Computed values

Crystal & Space group & Functional & Result \\
\hline
C6H14N2O2Si & #2 & r2SCAN+rVV10 & electron effective mass for density of states calculations 2.2 mₑ; electron effective density of states (Nc) at room temperature 8.1e+19 cm⁻³; energy offset of the second conduction band from the first 0.16 eV; mh* 11 mₑ; hole DOS effective mass 11 mₑ; effective density of states in the valence band at room temperature 8.6e+20 cm⁻³ \\
SrLaMnTiO6 & #1 & r2SCAN+U & electron effective mass for density of states calculations 3.3 mₑ; electron effective density of states (Nc) at room temperature 1.5e+20 cm⁻³; energy separation to the next conduction band of the same spin 0.32 eV; mh* 1.8 mₑ; hole DOS effective mass 2.9 mₑ; effective density of states in the valence band at room temperature 1.3e+20 cm⁻³ \\
KHg2RuCl8 & #2 & r2SCAN+rVV10 & electron effective mass for density of states calculations 20 mₑ; electron effective density of states (Nc) at room temperature 2.2e+21 cm⁻³; energy separation to the next conduction band of the same spin 1.17 eV; mh* 5.1 mₑ; hole DOS effective mass 8.4 mₑ; effective density of states in the valence band at room temperature 6.1e+20 cm⁻³ \\
Fr2KYAt6 & #225 & r2SCAN+rVV10 & electron effective mass for density of states calculations 1.1 mₑ; electron effective density of states (Nc) at room temperature 3e+19 cm⁻³; energy offset of the second conduction band from the first 0.00 eV; mh* 1.3 mₑ; hole DOS effective mass 5.3 mₑ; effective density of states in the valence band at room temperature 3e+20 cm⁻³ \\
BaCaFe4O7 & Cc & r2SCAN+U & electron effective mass for density of states calculations 17 mₑ; electron effective density of states (Nc) at room temperature 1.8e+21 cm⁻³; energy separation to the next conduction band of the same spin 0.00 eV; hole DOS effective mass 27 mₑ; effective density of states in the valence band at room temperature 3.6e+21 cm⁻³; separation of the two highest valence bands in the VBM spin channel 0.00 eV \\
BaO2 (barium peroxide) & #62 & DFT-r2SCAN & electron effective mass for density of states calculations 3.7 mₑ; electron effective density of states (Nc) at room temperature 1.8e+20 cm⁻³; energy offset of the second conduction band from the first 0.00 eV; mh* 2.7 mₑ; hole DOS effective mass 9.7 mₑ; effective density of states in the valence band at room temperature 7.6e+20 cm⁻³ \\
C13H9BrN2 & #2 & r2SCAN+rVV10 & electron effective mass for density of states calculations 1.6 mₑ; electron effective density of states (Nc) at room temperature 5.2e+19 cm⁻³; energy offset of the second conduction band from the first 0.00 eV; mh* 1.6 mₑ; hole DOS effective mass 2.5 mₑ; effective density of states in the valence band at room temperature 9.8e+19 cm⁻³ \\
BaMg2BiSb & #156 & r2SCAN+rVV10 & electron effective mass for density of states calculations 1.3 mₑ; electron effective density of states (Nc) at room temperature 3.7e+19 cm⁻³; energy offset of the second conduction band from the first 1.33 eV; mh* 0.43 mₑ; hole DOS effective mass 0.85 mₑ; effective density of states in the valence band at room temperature 2e+19 cm⁻³ \\
RaGdAgS3 & C2/m & r2SCAN+rVV10 & electron effective mass for density of states calculations 0.54 mₑ; electron effective density of states (Nc) at room temperature 1e+19 cm⁻³; energy separation to the next conduction band of the same spin 0.45 eV; mh* 0.83 mₑ; hole DOS effective mass 1.4 mₑ; effective density of states in the valence band at room temperature 4.2e+19 cm⁻³ \\
TlP2IO8 & #12 & DFT-r2SCAN & electron effective mass for density of states calculations 4.6 mₑ; electron effective density of states (Nc) at room temperature 2.5e+20 cm⁻³; energy offset of the second conduction band from the first 0.45 eV; mh* 1.7 mₑ; hole DOS effective mass 3.2 mₑ; effective density of states in the valence band at room temperature 1.4e+20 cm⁻³ \\
KLi3Mn4F12 & Im-3 & r2SCAN+U & electron effective mass for density of states calculations 0.57 mₑ; electron effective density of states (Nc) at room temperature 1.1e+19 cm⁻³; energy separation to the next conduction band of the same spin 1.35 eV; mh* 35 mₑ; hole DOS effective mass 30 mₑ; effective density of states in the valence band at room temperature 4e+21 cm⁻³ \\
La3YV4O16 & #21 & DFT-r2SCAN & electron effective mass for density of states calculations 1.3 mₑ; electron effective density of states (Nc) at room temperature 3.6e+19 cm⁻³; energy offset of the second conduction band from the first 0.29 eV; mh* 3.4 mₑ; hole DOS effective mass 9.5 mₑ; effective density of states in the valence band at room temperature 7.4e+20 cm⁻³ \\
Na5AgF6 & #12 & DFT-r2SCAN & electron effective mass for density of states calculations 0.61 mₑ; electron effective density of states (Nc) at room temperature 1.2e+19 cm⁻³; energy offset of the second conduction band from the first 4.55 eV; mh* 19 mₑ; hole DOS effective mass 24 mₑ; effective density of states in the valence band at room temperature 2.9e+21 cm⁻³ \\
Mn2(PO4)(P2O7) & #2 & r2SCAN+U & electron effective mass for density of states calculations 1.8 mₑ; electron effective density of states (Nc) at room temperature 6e+19 cm⁻³; energy separation to the next conduction band of the same spin 0.20 eV; energy of the opposite-spin conduction band minimum above the CBM 1.53 eV; mh* 6.9 mₑ; hole DOS effective mass 6.6 mₑ \\
AgHfF5 & #71 & DFT-r2SCAN & electron effective mass for density of states calculations 0.65 mₑ; electron effective density of states (Nc) at room temperature 1.3e+19 cm⁻³; energy offset of the second conduction band from the first 1.10 eV; mh* 3.2 mₑ; hole DOS effective mass 8.1 mₑ; effective density of states in the valence band at room temperature 5.8e+20 cm⁻³ \\
CeZrN2Te & #11 & DFT-r2SCAN & electron effective mass for density of states calculations 18 mₑ; electron effective density of states (Nc) at room temperature 1.9e+21 cm⁻³; energy offset of the second conduction band from the first 0.00 eV; mh* 0.61 mₑ; hole DOS effective mass 0.90 mₑ; effective density of states in the valence band at room temperature 2.1e+19 cm⁻³ \\
CsLiUBr6 & #163 & r2SCAN+U & electron effective mass for density of states calculations 13 mₑ; electron effective density of states (Nc) at room temperature 1.2e+21 cm⁻³; energy separation to the next conduction band of the same spin 0.00 eV; energy of the opposite-spin conduction band minimum above the CBM 1.01 eV; mh* 18 mₑ; hole DOS effective mass 11 mₑ \\
Ba3CeMgS6 & #167 & r2SCAN+rVV10 & electron effective mass for density of states calculations 36 mₑ; electron effective density of states (Nc) at room temperature 5.5e+21 cm⁻³; energy offset of the second conduction band from the first 0.00 eV; mh* 1.9 mₑ; hole DOS effective mass 5.9 mₑ; effective density of states in the valence band at room temperature 3.6e+20 cm⁻³ \\
YAlSe3 & #6 & r2SCAN+rVV10 & electron effective mass for density of states calculations 0.64 mₑ; electron effective density of states (Nc) at room temperature 1.3e+19 cm⁻³; energy offset of the second conduction band from the first 0.53 eV; mh* 0.75 mₑ; hole DOS effective mass 1.7 mₑ; effective density of states in the valence band at room temperature 5.5e+19 cm⁻³ \\
Cs2ZnPH & #11 & r2SCAN+rVV10 & electron effective mass for density of states calculations 1.1 mₑ; electron effective density of states (Nc) at room temperature 3e+19 cm⁻³; energy offset of the second conduction band from the first 0.00 eV; mh* 2.1 mₑ; hole DOS effective mass 4.4 mₑ; effective density of states in the valence band at room temperature 2.3e+20 cm⁻³ \\
RbInVBr6 & P-31c & r2SCAN+U+rVV10 & electron effective mass for density of states calculations 0.93 mₑ; electron effective density of states (Nc) at room temperature 2.3e+19 cm⁻³; energy separation to the next conduction band of the same spin 0.05 eV; mh* 18 mₑ; hole DOS effective mass 14 mₑ; effective density of states in the valence band at room temperature 1.3e+21 cm⁻³ \\
C4H6O3 & #14 & r2SCAN+rVV10 & electron effective mass for density of states calculations 2.8 mₑ; electron effective density of states (Nc) at room temperature 1.2e+20 cm⁻³; energy offset of the second conduction band from the first 0.07 eV; mh* 5.3 mₑ; hole DOS effective mass 11 mₑ; effective density of states in the valence band at room temperature 8.8e+20 cm⁻³ \\
Sr2HgP2 & Cmc21 & r2SCAN+rVV10 & electron effective mass for density of states calculations 0.17 mₑ; electron effective density of states (Nc) at room temperature 1.8e+18 cm⁻³; energy offset of the second conduction band from the first 0.63 eV; mh* 0.40 mₑ; hole DOS effective mass 0.52 mₑ; effective density of states in the valence band at room temperature 9.4e+18 cm⁻³ \\
Na4Ba3P4 & Immm & r2SCAN+rVV10 & electron effective mass for density of states calculations 1.6 mₑ; electron effective density of states (Nc) at room temperature 4.9e+19 cm⁻³; energy offset of the second conduction band from the first 0.88 eV; mh* 0.67 mₑ; hole DOS effective mass 0.94 mₑ; effective density of states in the valence band at room temperature 2.3e+19 cm⁻³ \\